With r²SCAN, we obtain for Sc6Co5Ni (Cmmm) an average volume of scandium atoms by Bader partitioning of 10.8 Å^3, an average volume of cobalt atoms by Bader partitioning of 20.3 Å^3 and an average volume of nickel atoms by Bader partitioning of 20.8 Å^3.